Computed values

At the r²SCAN-L level, GeS2 [Pa-3] (remark: doubtful: it includes the strain energy of another functional's geometry) shows a ΔE (vs. P3121 phase) of 354.6 meV per atom.